First-principles data

SnSiS3 (P21/c) by r2SCAN+rVV10 -> nearest neighbours (Si–S) 2.10 Å, nearest neighbours (Sn–S) 2.62 Å
tetragonal Ni5Fe4 (I4/mmm, #139) by r2SCAN+rVV10 -> theoretical band gap 0.00 eV
a-Hf18.18N18.18O45.45Si18.18, N_O, mean over sites by HSE06 (remark: this method missed its lab check in oxides; a learned potential made the glass) -> vertical level above valence band (charge 0 to -1) 2.64 eV, vertical level below conduction band (charge 0 to -1) 1.78 eV
tetragonal PtLa2BaO5 (P4/mbm, #127) by G0W0 with the Bethe-Salpeter equation (from r2SCAN) (remark: estimated for the indirect exciton, with the direct one at 3.68 eV) -> theoretical optical gap by G0W0 and the Bethe-Salpeter equation 3.41 eV
tetragonal BiPd7As2 (I4/mmm, #139) by r2SCAN -> energy of formation -0.33 eV per atom
cubic PtRhGe (F-43m, #216), neutral Pt_Rh, 24-atom cell, from the pure elements by LDA (remark: doubtful: it includes the strain energy of another functional's geometry) -> defect formation energy -0.03 eV
orthorhombic Hg3SSeTe (Imm2, #44) by PET-OMat-S (machine-learned potential) -> lowest optical phonon at the zone centre (negative if imaginary) 18.03 cm⁻¹
triclinic C4H12O14P2Zn (P-1, #2) by r2SCAN+rVV10 -> elastic constant (C45) -3.2 GPa, elastic constant (C46) 0.1 GPa, elastic constant (C56) 7.2 GPa
rhombohedral BiYO3 (R3c, #161), Fe_Y, in the growth that favours it most by r2SCAN with HSE06 band edges (remark: further charges may be stable) -> formation energy with Fermi level at valence band top (charge -1) 3.82 eV, formation energy with Fermi level at valence band top (charge -2) 7.34 eV
W2(PO4)3 (P21/c) by r2SCAN+U -> electron density of states mass 13 m_e, effective density of conduction states at 300 K 1.1e+21 per cm³, distance to the next conduction band of its spin 0.00 eV, hole mass 13 m_e, hole density of states mass 9.0 m_e, effective density of valence states at 300 K 6.8e+20 per cm³
Sr2Ir2Ga2B (C2/m) by r2SCAN -> permittivity at 633 nm (ε1) 2.8, permittivity at 633 nm (ε2) 12
tetragonal AlCuLaGe2 (I-4m2, #119) by r2SCAN -> interband ε2 (3 eV) 16, interband ε2 (5 eV) 9.4
trigonal Ba3Ge6O12N2 (P-3, #147) by r2SCAN -> shear modulus 30.3 GPa, Young's modulus 79.0 GPa, Poisson ratio 0.30, density 5.10 g/cm³, hydrostatic bulk modulus 64.9 GPa, universal anisotropy index 1.9
NbAuAl2 (P4/mmm) by HSE06 -> energy of formation -0.48 eV per atom
orthorhombic AlPt6Ni (Fmmm, #69) by r2SCAN with spin–orbit coupling -> magnetic anisotropy constant 4.26 MJ/m³, magnetic anisotropy energy 3.1 meV per magnetic atom, spin magnetisation 0.20 T
trigonal ordered CrSe1.5S0.5 (P3m1, #156) by r2SCAN+rVV10 -> gap slope with pressure 10.0 meV/GPa, theoretical gap slope with log volume -0.30 eV, theoretical least direct gap slope with log volume -0.64 eV, log moment slope with log volume 0.61, hydrostatic bulk modulus 30.2 GPa
monoclinic RuSbAs (P21/c, #14), (010) surface plane, 12.8 Å film by HSEsol -> theoretical band gap 0.63 eV
trigonal WSeS (P-3m1, #164), Pm_W by r2SCAN+rVV10 with HSE06 band edges (remark: further charges may be stable) -> zero phonon line (electron capture at charge 0) 1.07 eV, relaxation energy (electron capture at charge 0) 0.08 eV, mean phonon energy (electron capture at charge 0) 20 meV, lower bound on the Huang Rhys factor (electron capture at charge 0) 3.9, classical barrier to nonradiative capture (electron capture at charge 0) 3.26 eV, emission peak if radiative (electron capture at charge 0) 1.00 eV
orthorhombic Al3La2Si4 (Cmce, #64) by r2SCAN -> interband ε2 (0.5 eV) 47, interband ε2 (0.75 eV) 44, interband ε2 (1 eV) 44, interband ε2 (1.25 eV) 44, interband ε2 (1.5 eV) 40, interband ε2 (2 eV) 34
cubic BiMn6O12P (F-43m, #216) by r2SCAN+U -> energy of formation -2.07 eV per atom
tetragonal AgLaOSe (P4/nmm, #129), (101) surface plane, 11.2 Å film by r2SCAN+D3(BJ)-ATM -> surface electron affinity 1.63 eV
monoclinic ZnLa2Ge2 (C2/m, #12) by r2SCAN -> magnetisation 0.046 T, spin polarisation at Fermi level -23 %
monoclinic FeCuI4 (C2, #5), Ru_Fe, 1 in 6 by r2SCAN -> theoretical widest gap near the Fermi level 0.446 eV, theoretical gap between filled and empty levels 0.446 eV
tetragonal AgMgSc2 (P4/mmm, #123) by r2SCAN -> shear modulus 43.8 GPa, Young's modulus 108 GPa, Poisson ratio 0.23, density 4.36 g/cm³, hydrostatic bulk modulus 67.5 GPa, universal anisotropy index 0.93
tetragonal ZnMgCuF6 (P42nm, #102) by r2SCAN and HSE06 -> static permittivity 6.4
trigonal Al2Ag (P-3m1, #164) by r2SCAN -> plasma energy (a) 8.7 eV, plasma energy (c) 6.7 eV
cubic Os2TiGe (Fm-3m, #225) by HSE06 -> bulk modulus 293 GPa
tetragonal BeRu2V (P4/mmm, #123) by r2SCAN -> absorption of a small sphere in water (400 to 700 nm) 6.6 μm²/μm³, absorption of a small sphere in water (700 to 1350 nm) 3.5 μm²/μm³
tetragonal RhLaGeO (P4/nmm, #129) by r2SCAN -> bulk modulus 94 GPa
LiLa2TaO6 (P21/c) by r2SCAN -> energy above hull 3 meV/atom, cohesive energy 6.84 eV/atom, density 7.21 g/cm³, formation energy with spin-orbit coupling -3.394 eV/atom
orthorhombic Sn2MnS3 (Pnma, #62) by r2SCAN+rVV10 -> sizes of spin moments (with spin-orbit coupling, Mn) 4.07 μB
trigonal Al3PAsSb (P3m1, #156) by r2SCAN -> hole mass (harmonic mean over directions) 0.293 m_e